Calculated properties

HSE06+D3 gives WSe2 in P-6m2, No. 187 a conventional cell volume (Z = 1) of 62.34 Å³.

r2SCAN+rVV10 predicts that Na2AlBS4 in I-4 has a unit cell volume of 307.4 Å³ and a number of formula units Z of 2.

PET-OMAD-S (machine-learned potential) predicts that Hg3Mg2Te5 in R-3m has a cell volume V (hexagonal axes) of 803.7 Å³ and a number of atoms in the cell of 30.

r2SCAN predicts that Ba3SrCuO5 in Pmmn, No. 59 has a volume of the unit cell (20 atoms) of 360.4 Å³ and a volume per atom of 18.02 Å³.

r2SCAN+rVV10 gives BaCaY2F10 in Cmc21, No. 36 a unit cell volume of 1529 Å³ and a number of atoms in the cell of 112.

MACE-MPA-0 (machine-learned potential) predicts that In2GaAl2Sb5 in Imm2, No. 44 has a cell volume V of 643.5 Å³ and a number of formula units Z of 2.

PBEsol gives ZrO2 in Pca21 a unit cell volume of 134.6 Å³, a number of formula units Z of 4 and a volume per atom of 11.22 Å³.

GAM predicts that NiCuP2 in P-3m1, No. 164 has a cell volume V (4 atoms) of 53.08 Å³.

PBE predicts that YPt3B in Pm-3m, No. 221 has a unit cell volume of 81.38 Å³ and a number of atoms in the cell of 5.

PET-OMat-S (machine-learned potential) predicts that InAl2Bi3 in Imm2, No. 44 has a volume of the unit cell of 428.2 Å³ and a number of formula units Z of 2.

PBE predicts that MoC2 in P6222 has a unit-cell volume (9 atoms) of 79.07 Å³ and a volume per atom of 8.785 Å³.

PBEsol predicts that Cs2PbSnCl6 in P4/mmm, No. 123 has a conventional cell volume (10 atoms) of 346.5 Å³.

r2SCAN predicts that ReAg in Cmmm, No. 65 has a unit cell volume of 63.28 Å³, a number of formula units Z of 2 and a volume per atom of 15.82 Å³.

r2SCAN+SOC gives La2YSc in Pmmm, No. 47 a unit cell volume (Z = 1) of 131.6 Å³.

r2SCAN predicts that W2RhPt2 in C2/m, No. 12 has a unit cell volume (Z = 2) of 150.3 Å³ and a volume per atom of 15.03 Å³.

SevenNet-0 (machine-learned potential) predicts that MnAc2O4 in I4/mmm, No. 139 has a conventional cell volume of 217.3 Å³ and a number of atoms in the cell of 14.

r2SCAN gives NdMoO4Cl in Pbam, No. 55 a cell volume V of 1042 Å³ and a number of atoms in the cell of 56.

r2SCAN-L predicts that CsKPdBr4 in I-4m2 has a cell volume V (Z = 2) of 537.6 Å³.

LDA predicts that SnMgO2 in P4mm, No. 99 has a conventional cell volume (Z = 1) of 66.03 Å³.

r2SCAN+D3(BJ) gives C16H12N8O2 in P-1, No. 2 a cell volume (Z = 1) of 362.1 Å³.

r2SCAN+rVV10 gives ZrGeTe3Se in Cmc21, No. 36 a cell volume V of 700.1 Å³ and a number of formula units Z of 4.

PET-OMAD-S+D3(BJ) (machine-learned potential) predicts that BiS2 in C2/m has a cell volume V (Z = 4) of 284.4 Å³.

r2SCAN+U gives Ra2Ni2O5 in R32, No. 155 a cell volume V (hexagonal axes) of 526.2 Å³ and a number of formula units Z of 3.

HSE06 gives Ba5Mg in C2/m, No. 12 a unit cell volume (12 atoms) of 709.3 Å³.

PBEsol predicts that PdNi7Ge4 in P-3m1 has a cell volume V of 141.9 Å³ and a number of formula units Z of 1.

PBE gives LaLuO3 in P3m1, No. 156 a cell volume (Z = 1) of 73.57 Å³ and a volume per atom of 14.71 Å³.

BLYP gives La5Ag4Sn in P4/mmm, No. 123 a volume of the unit cell of 299.0 Å³ and a number of atoms in the cell of 10.

HSE06 gives Ag2NiGeSe4 in Pmn21, No. 31 (remark: doubtful: it relaxed to a cell whose proportions differ from the given one's by over 8%) a unit cell volume (16 atoms) of 381.6 Å³.

r2SCAN+rVV10 gives Rb2MoSe2S in C2/m, No. 12 a unit cell volume of 788.2 Å³ and a number of atoms in the cell of 24.

LDA predicts that Pt3Au in P-6m2 has a unit cell volume of 61.09 Å³ and a number of atoms in the cell of 4.

HSE06 gives CoNi2AuIn2 in P-4m2, No. 115 (remark: not the ground state) a cell volume V of 96.13 Å³, a number of atoms in the cell of 6 and a volume per atom of 16.02 Å³.

LDA predicts that NiZnGe in Pmmm, No. 47 has a unit cell volume (Z = 1) of 42.58 Å³ and a volume per atom of 14.19 Å³.